Computed values

[PBEsol+DMFT at 600 K, paramagnetic] VCaSiO4F (space group C2/c), double counting: following, bands: pbesol, kelvin: 600: largest long-lived local moment of the paramagnet along a single axis from dynamical mean-field theory = 1.98 μ_B, largest instantaneous local magnetic moment along one axis from DMFT = 2.14 μ_B